We ran r2SCAN on ZnGa2S4 (P-42m) (at 600 K) and found that its third-order force as a percentage of the second-order force for classical thermal displacements is 25, its percent 4-phonon contribution to τ⁻¹ of heat-carrying phonons is 14 and its off-diagonal contribution to lattice thermal conductivity in percent is 2.